C18H16N2O2 [Pnc2] by r²SCAN+rVV10 => unsigned quadrupole coupling constant (QCC) of N 4.80 MHz, highest zero-field quadrupole resonance frequency of the N nuclei 3.63 MHz
tetragonal MgCuAs [P4/nmm] by DFT (r2SCAN) => unsigned quadrupole coupling constant (QCC) of Cu 3.54 MHz, highest zero-field quadrupole resonance frequency of the Cu nuclei 1.77 MHz, electric field gradient (EFG) Vzz at arsenic nuclei 3.23 ×10²¹ V/m², EFG asymmetry parameter η at the As site 0.00, unsigned quadrupole coupling constant (QCC) of As 24.3 MHz, highest zero-field quadrupole resonance frequency of the As nuclei 12.2 MHz
monoclinic Rb2Ni2PoO6 [C2/m] by r²SCAN+U => unsigned quadrupole coupling constant (QCC) of Ni 2.60 MHz, highest zero-field quadrupole resonance frequency of the Ni nuclei 1.31 MHz, electric field gradient (EFG) Vzz at polonium nuclei 10.6 ×10²¹ V/m², EFG asymmetry parameter η at the Po site 0.08
orthorhombic RbMnScS3 [Cmcm] by DFT (r2SCAN) => unsigned quadrupole coupling constant (QCC) of Mn 26.4 MHz, highest zero-field quadrupole resonance frequency of the Mn nuclei 7.82 MHz, electric field gradient (EFG) Vzz at scandium nuclei 2.09 ×10²¹ V/m², EFG asymmetry parameter η at the Sc site 0.48, unsigned quadrupole coupling constant (QCC) of Sc 11.1 MHz, highest zero-field quadrupole resonance frequency of the Sc nuclei 2.33 MHz
monoclinic Bi(HSeO3)(SeO3) [Cc] by r²SCAN+rVV10 => unsigned quadrupole coupling constant (QCC) of H 0.193 MHz, highest zero-field quadrupole resonance frequency of the H nuclei 0.152 MHz
monoclinic Ca2ErRuO6 [P21/c] by DFT (r2SCAN) => unsigned quadrupole coupling constant (QCC) of Ru 13.7 MHz, highest zero-field quadrupole resonance frequency of the Ru nuclei 3.76 MHz
tetragonal MnCr2F8 [I-42m] by r²SCAN+U => unsigned quadrupole coupling constant (QCC) of Cr 5.25 MHz, highest zero-field quadrupole resonance frequency of the Cr nuclei 2.75 MHz
KInSiSe3 [P-1] by r²SCAN+rVV10 => unsigned quadrupole coupling constant (QCC) of In 155 MHz, highest zero-field quadrupole resonance frequency of the In nuclei 25.4 MHz, electric field gradient (EFG) Vzz at silicon nuclei 1.92 ×10²¹ V/m², EFG asymmetry parameter η at the Si site 0.88
orthorhombic CsAsH2 [Pmmn] by r²SCAN+rVV10 => unsigned quadrupole coupling constant (QCC) of As 243 MHz, highest zero-field quadrupole resonance frequency of the As nuclei 129 MHz, electric field gradient (EFG) Vzz at hydrogen nuclei 1.44 ×10²¹ V/m², EFG asymmetry parameter η at the H site 0.18, unsigned quadrupole coupling constant (QCC) of H 0.100 MHz, highest zero-field quadrupole resonance frequency of the H nuclei 0.079 MHz
Ba3Gd2MoO9 [C2/c] by DFT (r2SCAN) => unsigned quadrupole coupling constant (QCC) of Mo 1.02 MHz, highest zero-field quadrupole resonance frequency of the Mo nuclei 0.281 MHz
cubic NaAg3TiS4 [P-43m] by DFT (r2SCAN) => unsigned quadrupole coupling constant (QCC) of S 4.69 MHz, highest zero-field quadrupole resonance frequency of the S nuclei 2.34 MHz
monoclinic Rb2U2TiSe6 [C2/m] by r²SCAN+rVV10 => unsigned quadrupole coupling constant (QCC) of Ti 7.53 MHz, highest zero-field quadrupole resonance frequency of the Ti nuclei 1.60 MHz
tetragonal LaCoN [P42/mmc] by DFT (r2SCAN) => unsigned quadrupole coupling constant (QCC) of Co 81.5 MHz, highest zero-field quadrupole resonance frequency of the Co nuclei 17.2 MHz, electric field gradient (EFG) Vzz at nitrogen nuclei 0.64 ×10²¹ V/m², EFG asymmetry parameter η at the N site 0.46, unsigned quadrupole coupling constant (QCC) of N 0.314 MHz, highest zero-field quadrupole resonance frequency of the N nuclei 0.272 MHz
tetragonal Rb2Cu2TiS4 [P42/mcm] by DFT (r2SCAN) => unsigned quadrupole coupling constant (QCC) of Cu 9.59 MHz, highest zero-field quadrupole resonance frequency of the Cu nuclei 4.91 MHz, electric field gradient (EFG) Vzz at titanium nuclei 1.31 ×10²¹ V/m², EFG asymmetry parameter η at the Ti site 0.00, unsigned quadrupole coupling constant (QCC) of Ti 7.83 MHz, highest zero-field quadrupole resonance frequency of the Ti nuclei 1.68 MHz
C7H14BiNO2S2 [P21] by r²SCAN+rVV10 => unsigned quadrupole coupling constant (QCC) of Bi 593 MHz, highest zero-field quadrupole resonance frequency of the Bi nuclei 95.3 MHz
rhombohedral ZnCo3O7 [R-3] by r²SCAN+U => unsigned quadrupole coupling constant (QCC) of Co 167 MHz, highest zero-field quadrupole resonance frequency of the Co nuclei 35.6 MHz
C8H8Br2CoN2S2 [C2/c] by r²SCAN+rVV10 => unsigned quadrupole coupling constant (QCC) of Co 55.6 MHz, highest zero-field quadrupole resonance frequency of the Co nuclei 10.9 MHz, electric field gradient (EFG) Vzz at sulfur nuclei 17.6 ×10²¹ V/m², EFG asymmetry parameter η at the S site 0.46, unsigned quadrupole coupling constant (QCC) of S 29.6 MHz, highest zero-field quadrupole resonance frequency of the S nuclei 15.3 MHz
tetragonal CrNi2Pt [P4/mmm] by DFT (r2SCAN) => unsigned quadrupole coupling constant (QCC) of Ni 8.16 MHz, highest zero-field quadrupole resonance frequency of the Ni nuclei 4.41 MHz
Li2CoW2O8 [P-1] by r²SCAN+U => unsigned quadrupole coupling constant (QCC) of Co 99.3 MHz, highest zero-field quadrupole resonance frequency of the Co nuclei 21.3 MHz, electric field gradient (EFG) Vzz at tungsten nuclei 23.4 ×10²¹ V/m², EFG asymmetry parameter η at the W site 0.51
monoclinic Rb2Cr2O7 [C2/c] by DFT (r2SCAN) => unsigned quadrupole coupling constant (QCC) of Cr 11.6 MHz, highest zero-field quadrupole resonance frequency of the Cr nuclei 5.88 MHz
monoclinic TiCr6Mn2 [C2/m] by DFT (r2SCAN) => unsigned quadrupole coupling constant (QCC) of Mn 7.83 MHz, highest zero-field quadrupole resonance frequency of the Mn nuclei 2.13 MHz
rhombohedral Ba2Pd6GaAl [R-3m] by DFT (r2SCAN) => unsigned quadrupole coupling constant (QCC) of Ga 52.9 MHz, highest zero-field quadrupole resonance frequency of the Ga nuclei 26.5 MHz, electric field gradient (EFG) Vzz at aluminum nuclei 4.31 ×10²¹ V/m², EFG asymmetry parameter η at the Al site 0.00, unsigned quadrupole coupling constant (QCC) of Al 15.3 MHz, highest zero-field quadrupole resonance frequency of the Al nuclei 4.58 MHz
monoclinic Ca2CrHfO6 [P21/c] by r²SCAN+U => unsigned quadrupole coupling constant (QCC) of Cr 32.0 MHz, highest zero-field quadrupole resonance frequency of the Cr nuclei 16.0 MHz, electric field gradient (EFG) Vzz at hafnium nuclei -10.9 ×10²¹ V/m², EFG asymmetry parameter η at the Hf site 0.61, unsigned quadrupole coupling constant (QCC) of Hf 888 MHz, highest zero-field quadrupole resonance frequency of the Hf nuclei 183 MHz
rhombohedral RbNaTlBi [R3m] by r²SCAN+rVV10 => unsigned quadrupole coupling constant (QCC) of Bi 71.9 MHz, highest zero-field quadrupole resonance frequency of the Bi nuclei 12.0 MHz
orthorhombic CsMgPuF6 [Imma] by r²SCAN+U => unsigned quadrupole coupling constant (QCC) of Mg 6.98 MHz, highest zero-field quadrupole resonance frequency of the Mg nuclei 2.03 MHz
monoclinic LaPdCu [C2/m] by DFT (r2SCAN) => unsigned quadrupole coupling constant (QCC) of Pd 125 MHz, highest zero-field quadrupole resonance frequency of the Pd nuclei 37.1 MHz, electric field gradient (EFG) Vzz at copper nuclei 4.29 ×10²¹ V/m², EFG asymmetry parameter η at the Cu site 0.04, unsigned quadrupole coupling constant (QCC) of Cu 22.8 MHz, highest zero-field quadrupole resonance frequency of the Cu nuclei 11.4 MHz
CsMnAcBr6 [P-31c] by r²SCAN+U+rVV10 => unsigned quadrupole coupling constant (QCC) of Br 70.2 MHz, highest zero-field quadrupole resonance frequency of the Br nuclei 39.5 MHz
tetragonal SrMnCuAs2 [I-4m2] by DFT (r2SCAN) => unsigned quadrupole coupling constant (QCC) of Mn 14.7 MHz, highest zero-field quadrupole resonance frequency of the Mn nuclei 4.40 MHz, electric field gradient (EFG) Vzz at copper nuclei 1.40 ×10²¹ V/m², EFG asymmetry parameter η at the Cu site 0.00, unsigned quadrupole coupling constant (QCC) of Cu 7.46 MHz, highest zero-field quadrupole resonance frequency of the Cu nuclei 3.73 MHz
orthorhombic Mg2CoIrGe2 [Ibam] by DFT (r2SCAN) => unsigned quadrupole coupling constant (QCC) of Co 22.7 MHz, highest zero-field quadrupole resonance frequency of the Co nuclei 4.65 MHz, electric field gradient (EFG) Vzz at germanium nuclei -4.03 ×10²¹ V/m², unsigned quadrupole coupling constant (QCC) of Ge 19.1 MHz, highest zero-field quadrupole resonance frequency of the Ge nuclei 3.18 MHz
cubic Mn3GaN [Pm-3m] by DFT (r2SCAN) => unsigned quadrupole coupling constant (QCC) of Ga 4.76 MHz, highest zero-field quadrupole resonance frequency of the Ga nuclei 2.38 MHz, electric field gradient (EFG) Vzz at nitrogen nuclei -0.06 ×10²¹ V/m², EFG asymmetry parameter η at the N site 0.00, unsigned quadrupole coupling constant (QCC) of N 0.031 MHz, highest zero-field quadrupole resonance frequency of the N nuclei 0.023 MHz
tetragonal La2NiPdN [P4/mmm] by DFT (r2SCAN) => unsigned quadrupole coupling constant (QCC) of Ni 20.1 MHz, highest zero-field quadrupole resonance frequency of the Ni nuclei 10.0 MHz, electric field gradient (EFG) Vzz at nitrogen nuclei 1.79 ×10²¹ V/m², EFG asymmetry parameter η at the N site 0.00, unsigned quadrupole coupling constant (QCC) of N 0.885 MHz, highest zero-field quadrupole resonance frequency of the N nuclei 0.663 MHz
monoclinic LiTl2TaS4 [C2] by r²SCAN+rVV10 => unsigned quadrupole coupling constant (QCC) of Ta 776 MHz, highest zero-field quadrupole resonance frequency of the Ta nuclei 159 MHz